Cu2Mg10Te24Zn13 (Pm) | r2SCAN meta-GGA | calculated band gap: 1.7 eV
F12Hf3ORb2 (R-3m) | r2SCAN with spin–orbit coupling | valence spin splitting: 0.00 meV | valence spin splitting coefficient α: 0.00 eV Å | conduction spin splitting: 0.00 meV | conduction spin splitting coefficient α: 0.00 eV Å